DFT (PBEsol) run on ScTiN2 in R-3m finished: cell volume V (hexagonal axes, 12 atoms) = 121.0 Å³
MACE-MPA-0 (machine-learned potential) run on NbW2MoC4 in Cmm2, No. 35 finished: cell volume V = 170.3 Å³, number of formula units Z = 2
r2SCAN meta-GGA run on AlBAs2 in P-4m2 finished: cell volume V (4 atoms) = 72.54 Å³
MACE-MPA-0 (machine-learned potential) run on SrCu2Al in C2/m finished: cell volume V (Z = 2) = 174.4 Å³